Calculated properties

Within r2SCAN with spin–orbit coupling, orthorhombic MgHg2Se3 (Imm2) (remark: The undoped crystal's own electrons and holes change the coefficient by 10 μV/K or more up to 10¹⁸ per cm³ at 600 K and up to 10¹⁹ at 900 K, and the second set's often at heavier doping and lower temperature too. Those values, of which some even have their sign reversed, hang on the gap, and on giving electrons and holes the same relaxation time. r2SCAN usually makes a gap too narrow. HSE06 gives these bands a gap of 0.88 eV) is found to have an a-axis electrical conductivity per relaxation time σ/τ of the undoped material at 300 K of 0.00021 ×10¹⁸ per Ω m s, an a-axis electrical conductivity per relaxation time σ/τ of the undoped material at 600 K of 0.052 ×10¹⁸ per Ω m s, an a-axis electrical conductivity per relaxation time σ/τ of the undoped material at 900 K of 0.40 ×10¹⁸ per Ω m s, a ratio of b-axis electrical conductivity to relaxation time at 300 K without doping of 0.00015 ×10¹⁸ per Ω m s, a ratio of b-axis electrical conductivity to relaxation time at 600 K without doping of 0.040 ×10¹⁸ per Ω m s and a ratio of b-axis electrical conductivity to relaxation time at 900 K without doping of 0.31 ×10¹⁸ per Ω m s.